Calculations on Ra3ClF5 (space group R3m) with r2SCAN yield a volume of the unit cell (hexagonal axes) of 617.5 Å³ and a number of atoms in the cell of 27.